Boltzmann equation in r2SCAN+rVV10 predicts that LiMn3Br8 (R-3m, #166) has a proportion of κ_lat due to interband phonon tunnelling at 300 K (r2SCAN with vdW interactions) of 18.07 % and an average frequency-normalised phonon broadening at 300 K from r2SCAN including dispersion interactions of 7.8 %.